First-principles data

Hf4NbIn3 (P4/mmm) by r²SCAN => 5d-projected electron count per Hf site in the occupied bands 3.0, mean energy of the filled hafnium 5d states measured from the Fermi level -1.87 eV, 4d-projected electron count per Nb site in the occupied bands 4.4, mean energy of the filled niobium 4d states measured from the Fermi level -1.53 eV, 5s-projected electron count per In site in the occupied bands 1.1, mean energy of the filled indium 5s states measured from the Fermi level -6.41 eV
SnPd$_3$ (Pmmn) by r²SCAN => D(E$_F$) 0.36 per eV per atom